Calculated properties

crystal  space group  system  functional  plasma energy of the free electrons [eV]
Mn2HgTe4  Fd-3m, cubic  -  r2SCAN, from the optical spectrum  2.43
Er4UC4  I4/m  -  r2SCAN, from the optical spectrum  2.11
thiospinel Ir2CuS4  -  wavelength: 633, thickness: 10  r2SCAN+rVV10, from the optical spectrum  2.29
Sn5SbTe4  I4/mmm, tetragonal  -  r2SCAN, from the optical spectrum  3.11
Rh3Te8  R-3, rhombohedral  -  r2SCAN, from the optical spectrum  2.37